Simulation summary

orthorhombic V3Ru4Ge (Pmmm, orthorhombic); r²SCAN; average net Bader charge per V atom 1.13 e; average net Bader charge per Ru atom -0.90 e; average net Bader charge per Ge atom 0.22 e
orthorhombic GaCrSe3 (Cmc21, orthorhombic); r2SCAN+rVV10; closest Ga–Se contact distance 2.36 Å; closest Cr–Se contact distance 2.52 Å
orthorhombic strontium tantalum oxynitride (Ama2, orthorhombic); r²SCAN; E_form -2.68 eV atom⁻¹
rhombohedral YBiO3 (R3c, rhombohedral), substitutional F impurity at the O site, under the most favorable growth conditions for the defect; r2SCAN with HSE06 band edges (remark: further charges may be stable); ΔEf(q = +1) with the Fermi energy at the VBM -1.88 eV; ΔEf(q = 0) with the Fermi energy at the VBM 1.32 eV
Na2Pt3Sb (P63/mmc), (10-13) surface; r²SCAN; surface energy σ 0.82 J m-2
rhombohedral CaBi2Te4 (R-3m, rhombohedral), temperature: 300, mass of: Ca, mass: 24.3; Boltzmann equation in r2SCAN+rVV10, with Ca's mass set to 24.3; share of κ_lat due to interband phonon tunnelling at 300 K (r2SCAN, Boltzmann equation, mass substitution on one element) 4.36 %; four-phonon contribution to the total scattering rate of heat-carrying phonons at 300 K with one element's mass modified (BTE, r2SCAN) 10.0 %; mean free path above which phonons carry half of the heat at 300 K (Boltzmann transport equation, r²SCAN, altered mass for one element) 27.1 nm; lattice thermal conductivity along the a axis at 300 K from the Boltzmann transport equation in r2SCAN with the atomic mass of one element changed 2.76 W m-1 K-1; κL along b at 300 K (r2SCAN, phonon BTE, modified mass for one element) 2.76 W m-1 K-1; lattice thermal conductivity along the c axis at 300 K (BTE, r2SCAN, one element's mass modified) 0.85 W m-1 K-1
monoclinic Sr3Pt2Ge4 (C2/m, monoclinic); r²SCAN; CIELAB lightness L* 73; CIE a* -5; b* (CIELAB color) 3; C*ab 6
rhombohedral PbY2I2 (R-3m, rhombohedral); HSE; calculated bandgap energy 0.39 eV
orthorhombic CuBSTe (I212121, orthorhombic); HSE; E_form -0.15 eV atom⁻¹
trigonal ordered Mg0.75Cd0.25Se0.125S0.875 (P3m1, trigonal), temperature: 300; r²SCAN; max. principal κL (300 K, BTE, r2SCAN) 14.29 W m-1 K-1; isotopically pure average lattice thermal conductivity at 300 K (r2SCAN, BTE) 10.87 W m-1 K-1; relative weight of four-phonon processes in the scattering of heat-conducting phonons at 300 K (r2SCAN Boltzmann transport) 15.3 %; mean free path above which phonons carry half of the heat at 300 K (Boltzmann transport, r²SCAN) 35.1 nm; κL along a at 300 K (BTE, r2SCAN) 14.29 W m-1 K-1; r2SCAN lattice thermal conductivity κL in the b direction at 300 K from the phonon Boltzmann equation 14.29 W m-1 K-1
orthorhombic MoCu3 (Pmmn, orthorhombic); HISS; electronic DOS in a window of about ±0.2 eV centered on the Fermi energy 0.405 states/eV per atom
Sr2YNbO6 (C2/m); r²SCAN; ΔE_hull 8 meV per atom; E_coh 6.50 eV atom⁻¹; mass per unit volume 5.32 g/cc
Ca4NiPt (C2/c); r²SCAN; Vzz(Ni) 2.30 ×10²¹ V/m²; Ni quadrupolar asymmetry parameter ηQ 0.02; magnitude of the Ni quadrupole coupling constant 9.01 MHz; highest Ni NQR frequency 4.50 MHz
orthorhombic Y4RhS3 (Cmmm, orthorhombic); r²SCAN; Im ε_inter at ħω = 3 eV 7.0; Im ε_inter at ħω = 5 eV 7.3
orthorhombic Sc3PS2 (Immm, orthorhombic); PET-OMat-S (machine-learned potential); elastic-constant Debye temperature TD 509.7 K
tetragonal Cs3RuBr7 (P4/mbm, tetragonal); r2SCAN+rVV10; ΔE_hull 47 meV per atom; E_coh 3.09 eV atom⁻¹; mass per unit volume 4.40 g/cc
monoclinic ScSeS (C2/m, monoclinic); r2SCAN + spin-orbit coupling (remark: The undoped crystal's own electrons and holes change the coefficient by 10 μV/K or more up to 10¹⁹ per cm³ at 600 K and up to 10²⁰ at 900 K, and the second set's often at heavier doping and lower temperature too. Those values hang on the gap, and on giving electrons and holes the same relaxation time. r2SCAN usually makes a gap too narrow. HSE06 gives these bands a gap of 0.89 eV); intrinsic carrier conc. (T = 300 K) 2.5e+16 cm⁻³; intrinsic carrier conc. (T = 600 K) 2.8e+18 cm⁻³; intrinsic carrier conc. (T = 900 K) 1.9e+19 cm⁻³
orthorhombic La3ScO6 (Cmc21, orthorhombic), 300 K; r²SCAN; lattice contribution to the thermal conductivity 2.7 W m-1 K-1; monoisotopic lattice thermal conductivity 2.7 W m-1 K-1; lattice thermal conductivity κL for 100 nm grains 2.0 W m-1 K-1; lattice thermal diffusivity αL 1.3 mm²/s; isochoric volumetric heat capacity 2.13 MJ/(m³ K); heat-capacity-weighted phonon–phonon linewidth in per cent of frequency 2.9
cubic Y12Fe6Ga (Im-3, cubic); r²SCAN; V/N 24.6 A^3/atom
CsPaWO6 (Imma); r²SCAN; Cs 5p orbital occupancy per atom 6.0; cesium 5p band centre (filled states only, valence band top at zero) -6.76 eV; Pa 6d orbital occupancy per atom 1.6; protactinium 6d band centre (filled states only, valence band top at zero) -3.02 eV; Pa 5f orbital occupancy per atom 1.5; protactinium 5f band centre (filled states only, valence band top at zero) -1.76 eV
K2NiF4-type cesium tetrachlorocadmate (I4/mmm, tetragonal); r2SCAN+rVV10; K0 24 GPa
C16H20Mo6N6NiO22 (P-1); r2SCAN+rVV10; electron effective mass along a 0.86 m₀; electron m* at 3° relative to the c axis 13 m₀
trigonal NaPbCuF6 (P312, trigonal); r²SCAN; ΔE_hull 31 meV per atom; E_coh 3.75 eV atom⁻¹; mass per unit volume 5.18 g/cc; DFT+SOC formation energy -2.256 eV atom⁻¹
monoclinic InAlTe3 (Cc, monoclinic); HSE; calculated smallest direct gap 1.81 eV
rhombohedral C3H12AlN (R3m, rhombohedral); HSE06+BSE; EB of the lowest-lying direct exciton 2.029 eV; lowest bright exciton energy 4.787 eV; refractive index at 589 nm including excitonic effects 1.665
MoNBr3 (P-1); r2SCAN+rVV10; ΔE_hull 97 meV per atom; E_coh 3.58 eV atom⁻¹; mass per unit volume 4.26 g/cc
orthorhombic copper germanium telluride (Imm2, orthorhombic), biaxial ε∥ = -1%, (010) plane; r²SCAN; lowest q = 0 optical phonon frequency ν_opt (minus sign if imaginary) 47.39 cm-1
orthorhombic iron oxyfluoride (Pmn21, orthorhombic), 300 K; r2SCAN+U; a-axis phonon thermal conductivity κph 9.6 W m-1 K-1; κL,b 5.8 W m-1 K-1; κL,c 6.9 W m-1 K-1
monoclinic CaAs2 (P21/m, monoclinic); r²SCAN; rms displacement u_rms of Ca along [100] at T = 298 K 0.105 Å; u_rms(Ca) along b at 298 K 0.097 Å; Ca c-axis RMS displacement at 298 K 0.108 Å; rms displacement u_rms of As along [100] at T = 298 K 0.101 Å; u_rms(As) along b at 298 K 0.090 Å; As c-axis RMS displacement at 298 K 0.113 Å
orthorhombic RbBe2PH2 (Cmcm, orthorhombic); r²SCAN; gravimetric heat capacity at constant volume (298 K) 0.641 J g⁻¹ K⁻¹
trigonal NiPtIrO6 (P-31c, trigonal), 600 K; r2SCAN+U; 50% quantile of the κL-weighted phonon frequency distribution for a 100 nm grain size 89 cm-1; 90% quantile of the κL-weighted phonon frequency distribution for a 100 nm grain size 191 cm-1
LiB8N8 (P3m1); r2SCAN+D4; mass per unit volume 2.32 g/cc; decomposition energy ΔEd (compound minus competing phases) 103 meV per atom; total density of states (TDOS) at EF 0.21 per eV per atom